ordered PbS0.8Se0.2 (I4/mmm, tetragonal) was studied in PET-OMAD-S (machine-learned potential), where its volume of the conventional unit cell equals 525.8 Å³ and its number of atoms in the cell equals 20. SrGeO2 (Pmmn, orthorhombic) was studied in r²SCAN+rVV10, where its volume of the conventional unit cell equals 152.3 Å³ and its number of atoms in the cell equals 8. InGa4P2As3 (R3m, rhombohedral) was studied in MACE-MPA-0 (machine-learned potential), where its volume of the conventional unit cell (hexagonal axes) equals 709.9 Å³ and its number of formula units Z equals 3. anatase titanium dioxide was studied in DFT (LDA), where its volume of the conventional unit cell (12 atoms) equals 132.1 Å³ and its volume per atom equals 11.01 Å³. Within r²SCAN+rVV10, Ni4Co3V9C36Cl32 (P1, triclinic) is found to have a volume of the conventional unit cell of 1373 Å³ and a number of atoms in the cell of 84. Al2B3P4N (R3m, rhombohedral) was studied in DFT-PBEsol, where its volume of the conventional unit cell (hexagonal axes) equals 404.0 Å³, its number of atoms in the cell equals 30 and its volume per atom equals 13.47 Å³. intermetallic TlBi (P4/mmm, tetragonal) was studied in DFT-PBEsol, where its volume of the conventional unit cell equals 59.92 Å³ and its number of atoms in the cell equals 2. Within DFT-PBEsol, the calcium indium germanide Ca3In2Ge4 (C2/m, monoclinic) is found to have a volume of the conventional unit cell of 423.9 Å³ and a number of formula units Z of 2. Within EAM (force field), TaPd2Ni (I4/mmm) (remark: doubtful: it relaxed to a cell whose proportions differ from the given one's by over 8%) is found to have a volume of the conventional unit cell (Z = 2) of 117.4 Å³. Ba2GaSbO6 (Fm-3m) was studied in HISS+SOC, where its volume of the conventional unit cell (Z = 4) equals 511.2 Å³. Within DFT-r2SCAN, LiSi (lithium monosilicide) (I4_1/a, tetragonal) is found to have a volume of the conventional unit cell of 497.9 Å³, a number of formula units Z of 16 and a volume per atom of 15.56 Å³. the tin zinc oxide Sn3ZnO4 (Amm2, orthorhombic) was studied in SevenNet-0+D3(BJ) (machine-learned potential) (remark: doubtful: it relaxed to a cell whose proportions differ from the given one's by over 8%), where its volume of the conventional unit cell (Z = 4) equals 521.5 Å³.